According to r2SCAN with HSE06 band edges, Al on the Be site (Al_Be) in K2Na4Be2O5 (space group P4_2/mnm) has a number of unpaired electrons per defect of charge +1 of 0.00 and a number of unpaired electrons per defect of charge 0 of 1.
According to r2SCAN+rVV10, CaAgBi2 (space group P4/nmm) has an E_form of -0.44 eV atom⁻¹.
At the r2SCAN with HSE06 band edges level, Ba on Ag's site in BaAg2O2 (space group I41/amd) (in equilibrium with the phases into which the crystal would decompose) shows a ΔEf(q = 0) with the Fermi energy at the VBM of 3.31 eV and a ΔEf(q = -1) with the Fermi energy at the VBM of 5.99 eV.
At the r2SCAN level, SrAl2SiO3N2 (space group P212121) (at 300 K) shows a phonon thermal conductivity (κph) of 2.8 W m-1 K-1, a monoisotopic lattice thermal conductivity of 2.8 W m-1 K-1, a polycrystalline lattice thermal conductivity (100 nm grain size) of 2.4 W m-1 K-1, a lattice contribution to the thermal diffusivity of 1.3 mm²/s, a volumetric heat capacity at constant volume of 2.16 MJ/(m³ K) and a specific-heat-weighted anharmonic phonon linewidth in percent of frequency of 1.8.
At the r2SCAN+rVV10 level, La3ONTe2 (space group Pnma) shows a La 5d PDOS per atom integrated over occupied states of 1.6, a centre of gravity of the occupied La 5d states with respect to the top of the valence band of -2.39 eV, a La 4f PDOS per atom integrated over occupied states of 0.2, a centre of gravity of the occupied La 4f states with respect to the top of the valence band of -1.39 eV, an O 2p PDOS per atom integrated over occupied states of 4.7 and a centre of gravity of the occupied O 2p states with respect to the top of the valence band of -3.06 eV.
At the r2SCAN level, ZrTiFe (space group Imma) shows a worst-axis resistivity scaling figure of merit ρ0 × λ of 28.8 ×10⁻¹⁶ Ω m² and a spin polarisation of the current of 20 %.
According to HSE06, half-Heusler MgAuSn has a wavenumber of the lowest-lying optical phonon at the Brillouin zone centre (negative if imaginary) of 130.1 cm⁻¹.
According to r2SCAN+rVV10, Cd2Br3Cl (space group Pm) has an effective mass of electrons in the layer plane of 0.31 m0, an electron DOS effective mass of 0.31 m0, a conduction band effective density of states Nc at 300 K of 4.3e+18 per cm³, an energy offset of the second conduction band from the first of 0.57 eV, an effective mass (holes) of 1.9 m0 and a hole eff. mass (in-plane) of 2.9 m0.
According to r2SCAN, Ta5Nb2W5 (space group C2/m) has a reflectivity at 450 nm of 51 %, a reflectivity at 550 nm of 54 %, a reflectivity at 633 nm of 56 % and a reflectivity at 650 nm of 56 %.
At the r2SCAN+rVV10 level, Hg3In2Se5S (space group R3) shows a theoretical Eg^dir (with SOC) of 0.47 eV.
According to vdW-DF-cx, GeReTeS2 (space group P2_1/c) has a magnetic moment of 0.00 μB per atom.
According to r2SCAN, MnCoP (space group Pnma) has an electric field gradient Vzz at Mn of -2.70 ×10²¹ V/m², an EFG asymmetry parameter η at the Mn site of 0.09, a Mn quadrupolar coupling constant CQ (absolute value) of 21.5 MHz, a max. NQR freq. (Mn) of 6.45 MHz, an electric field gradient Vzz at Co of 0.87 ×10²¹ V/m² and an EFG asymmetry parameter η at the Co site of 0.25.
According to r2SCAN, Li4HfS4 (space group C2/m) has a nearest-neighbour Li–S distance of 2.40 angstrom and a nearest-neighbour Hf–S distance of 2.54 angstrom.
According to r2SCAN+rVV10, Ag2MnAlSe4 (space group I-4) has a Se 4p-band center vs. EF (occupied states) of -2.90 eV.
According to HSE06, La2U2Se9 (space group Pmma) has a theoretical band gap of 0.00 eV.
At the HSE06 level, a pair made of La on the Hf site and P on the Si site (La_Hf–P_Si) in hafnon (HfSiO4) (remark: La_Hf–P_Si(-4) has rearranged away from the named sites; some electrons of La_Hf–P_Si(-4) may be the host's own; La_Hf–P_Si(-4) may not be converged; some electrons of P_Si(-3) may be the host's own) shows a pair binding energy ((La_Hf–P_Si)^-4 from La_Hf^-1 + P_Si^-3, positive means attraction) of -0.50 eV.
According to r2SCAN shifted to the HSE06 gap, ZnP4O11 (space group P-1) has a direct absorption onset at α = 1 μm⁻¹ of 7.87 eV, a theoretical E_onset − Eg of 0.97 eV, a direct absorption onset at α = 10 μm⁻¹ of 8.94 eV, a linear absorption coefficient (direct transitions, 589 nm) of 0.00 per μm and an ideal solar cell efficiency for a 0.5 μm thick absorber with direct absorption only of 0.0 %.
According to HSE06, RePd5 (space group Cmmm) has an atomic volume of 14.7 Å³/atom.
According to HSE06, Sr3InAs3 (space group Pnma) has a theoretical lowest direct bandgap of 1.15 eV and a theoretical fundamental gap including spin–orbit effects of 1.08 eV.
According to r2SCAN+rVV10, K2AgAsBr6 (space group R-3) has an electron band mass of 0.41 m0.
According to r2SCAN+U, BaCrAsO6 (space group P312) has a Cr quadrupolar coupling constant CQ (absolute value) of 40.8 MHz, a max. NQR freq. (Cr) of 20.4 MHz, an electric field gradient Vzz at As of -0.34 ×10²¹ V/m², an EFG asymmetry parameter η at the As site of 0.24, an As quadrupolar coupling constant CQ (absolute value) of 2.58 MHz and a max. NQR freq. (As) of 1.30 MHz.
According to r2SCAN, CsSeF6 (space group R-3m) has a conduction-band effective mass parallel to the ab plane of 4.3 m0.
According to r2SCAN, a BiB2O4F(10-10) slab (space group P3_2) (O termination above BiF (out of BiF2) and B and, on the other side, F (out of BiF2) termination above O and Bi) has an average surface formation energy of 0.80 J/m2, a position of filled surface states above the valence band edge of 0.72 eV, an unoccupied surface-state depth (Ec − Ess) of 1.26 eV and an average isotropic surface stress (positive = tensile) of 1.4 N/m.
According to r2SCAN+rVV10, AgAlP2S6 (space group P-31c) has an energy barrier for interlayer sliding of 1.39 meV/Å^2.